Q: What does optB86b-vdW give for 1T-NiTe2 [P-3m1]?
A: The magnetic moment per atom is 0.00 Bohr magnetons per atom.

Q: What does DFT (r2SCAN) give for NbZn16 [Cmcm]?
A: The electric field gradient V_zz at Nb is -0.84 ×10²¹ V/m², the electric field gradient asymmetry η at the niobium nucleus is 0.38, the absolute value of eQV_zz/h at the niobium nucleus is 6.50 MHz and the highest-frequency Nb NQR line is 1.07 MHz.

Task: estimate the DFT (r2SCAN) result for YNiPdSn [F-43m].
Answer: electron occupation of the 5s subshell per tin atom 1.3, E_F-referenced center of mass of the occupied Sn 5s partial DOS -8.12 eV, electron occupation of the 5p subshell per tin atom 3.0 and E_F-referenced center of mass of the occupied Sn 5p partial DOS -3.22 eV

Task: estimate the hybrid DFT (HSE06) result for substitutional I on the Se site in LiGeSe2 [P-1] (site 2i at 0.26 0.66 0.07) (remark: further charges may be stable).
Answer: ε(-/+) − E_v 1.57 eV and E_c − ε(-/+) 0.49 eV

Task: estimate the DFT (r2SCAN) result for Ac2AuAs2O [C2/m].
Answer: ΔE_hull 0.0 meV/atom, cohesive energy (E_coh) 5.08 eV atom⁻¹, mass density 9.27 g/cm3 and formation energy per atom including spin-orbit coupling -1.903 eV atom⁻¹

Q: What does SCAN+rVV10 give for NaLi2AcP2 [P-3m1] (remark: doubtful: the cell isn't fully relaxed)?
A: The harmonic average of the effective mass of holes over crystal directions is 0.447 m0.

Q: What does DFT (r2SCAN) give for CaCO3 [P-1]?
A: The largest ω_LO among the polar modes is 1622 1/cm.

Q: What does hybrid DFT (HSE06) give for BiAlO3 [Cm]?
A: The ΔH_f is -2.14 eV atom⁻¹.

Q: What does DFT (r2SCAN) give for ScPd3 on top of Si (110)?
A: The interfacial energy σ is -0.05 J/m².

Task: estimate the r2SCAN+U result for MoSbO4 [P-42_1m].
Answer: bulk modulus B_0 208 GPa

Task: estimate the HSE06 with spin–orbit coupling result for free holes in 2H-CuInO2 [P6_3/mmc].
Answer: 300 K Seebeck coefficient when doped to 1e+18 carriers per cubic centimeter 763 μV K⁻¹, 300 K Seebeck coefficient when doped to 1e+19 carriers per cubic centimeter 565 μV K⁻¹, 300 K Seebeck coefficient when doped to 1e+20 carriers per cubic centimeter 366 μV K⁻¹ and 300 K Seebeck coefficient when doped to 1e+21 carriers per cubic centimeter 169 μV K⁻¹

Q: What does r2SCAN with spin–orbit coupling give for Ga3AsS3 [Cm]?
A: The Seebeck coefficient S (undoped, DOS scattering, 900 K) is -651 μV K⁻¹.

Q: What does DFT (r2SCAN) give for Sr2Si5N8 [Pmn2_1]?
A: The modulus of rigidity (G) is 97.4 GPa, the Young's modulus is 245 GPa, the Poisson's ratio is 0.26, the mass density is 3.90 g/cm3, the bulk modulus of elasticity is 169 GPa and the universal anisotropy index (5G_V/G_R + K_V/K_R − 6) is 0.45.

Task: estimate the r2SCAN+rVV10 with HSE06 band edges result for Mo0.75W0.25Se2 on WSSe (remark: this method failed a lab check: barrier for holes).
Answer: valence-band offset (WSSe minus Mo0.75W0.25Se2) 0.285 eV

Task: estimate the DFT (r2SCAN) result for HfZrMnIr [F-43m].
Answer: nearest-neighbour bond length d(Hf–Mn) 2.79 angstrom, nearest-neighbour bond length d(Zr–Ir) 2.79 angstrom and nearest-neighbour bond length d(Zr–Mn) 2.79 angstrom

Q: What does DFT-PBEsol give for LuMoO4Br [P-1] (-1.6% uniaxial strain along [001])?
A: The calculated band gap E_g is 1.76 eV.

Task: estimate the r2SCAN+rVV10 result for C2H7N4O5PZn [P2_1/c].
Answer: cell volume per atom 8.7 Å³ per atom

Task: estimate the DFT (r2SCAN) result for EuCrO4(OH) [P21/c].
Answer: ΔE_hull 0.0 meV/atom, cohesive energy (E_coh) 4.96 eV atom⁻¹ and mass density 4.74 g/cm3

Q: What does r2SCAN+rVV10 give for the (1 1 0) facet of ordered Cd0.5Zn0.5Se [Pmn2_1] (CdZnSe2-terminated, with CdZnSe2 beneath)?
A: The outward displacement of the outermost Cd atoms relative to the slab centre is -0.45 angstrom and the outward displacement of the outermost Zn atoms relative to the slab centre is -0.73 angstrom.

Task: estimate the DFT (r2SCAN) result for PdPt2Bi2 [R-3m].
Answer: width of the photon-energy range with hyperbolic dispersion 0.00 eV and average interband dielectric loss factor ε″ over the 800–2500 nm band 40

Q: What does PBEsol+U give for NiF3 [R-3]?
A: The largest ω_LO among the polar modes is 655 1/cm.

Q: What does DFT (r2SCAN) give for NbRuRhZn [F-43m]?
A: The mean Bader atomic volume of niobium is 12.4 Å^3, the mean Bader atomic volume of ruthenium is 17.2 Å^3, the mean Bader atomic volume of rhodium is 17.2 Å^3 and the mean Bader atomic volume of zinc is 11.2 Å^3.

Task: estimate the DFT (r2SCAN) result for Sr7CaPt2O12 [R32].
Answer: refractive index n_⊥ for polarisation normal to c 2.035 and refractive index for light polarized along the c axis 2.101

Q: What does DFT (r2SCAN) give for YMn4Si2 [Cmmm]?
A: The ΔH_f is -0.43 eV atom⁻¹.